Rb₂HgU₃S₈ [Cm] by r2SCAN+rVV10 → net spin moment (with spin-orbit coupling) 3.68 μB per formula unit
HfNbNi₁₄ [P4/mmm] by r²SCAN → net spin moment (with spin-orbit coupling) 5.51 μB per formula unit
Ti4AlSb [C2/m] by r²SCAN → net spin moment (with spin-orbit coupling) 0.54 μB per formula unit
Ti3Ir2Pd [P4/mmm] by r²SCAN → net spin moment (with spin-orbit coupling) 1.33 μB per formula unit
Tl₃Cu₂SnBr₉ [P3̄m1] by r2SCAN+rVV10 → net spin moment (with spin-orbit coupling) 0.00 μB per formula unit
Nb₆InBi [Pm3̄] by r²SCAN → net spin moment (with spin-orbit coupling) 0.73 μB per formula unit
Ti₅GaTe₂ [I4/mcm] by r²SCAN → net spin moment (with spin-orbit coupling) 0.70 μB per formula unit
ZrTa₄Ru₅ [P4/mmm] by r²SCAN → net spin moment (with spin-orbit coupling) 0.39 μB per formula unit
HfNi₁₁P [C2/m] by r²SCAN → net spin moment (with spin-orbit coupling) 3.51 μB per formula unit
Hf [Fmm2] by r²SCAN → net spin moment (with spin-orbit coupling) 0.15 μB per formula unit